DFT results

Crystal	Space group	System	Theory	Average nearest-neighbor outward relaxation at the defect site [Å]	Maximum displacement of a host atom from its unrelaxed position [Å]
monoclinic lanthanum iridium palladium telluride (La4IrPdTe2)	P2/m	neutral Pd antisite on the Te site (site 2 of 2), 32-atom cell	r2SCAN	-0.127	0.173